| Compound | Space group | Functional | Remark | Result |
|---|---|---|---|---|
| KNaCu6S4 | R-3m | r²SCAN | - | total spin moment per formula unit 0.00 μB |
| LiMgAlIrO6 | C2 | r²SCAN | - | magnetic moment 0.00 μB/formula unit |
| IrPdCo2Si2 | P4mm | r²SCAN | another spin order may be lower | magnetic moment 2.30 μB/formula unit |
| Co3Pt3Cu2 | R3m | PBE | another spin order may be lower | total magnetic moment per formula unit 6.13 μB |
| NiTi3N4 | Pm-3m | r²SCAN | - | magnetic moment per formula unit 0.00 μB |
| YCrB4 | Pbam | r2SCAN+rVV10 | - | total magnetic moment per formula unit 0.00 μB |
| Ca2NiCu2 | Immm | r²SCAN | - | magnetic moment 0.00 μB per formula unit |
| Ba2NiRhO6 | Fm-3m | r2SCAN+U | - | magnetic moment per formula unit 0.00 μB |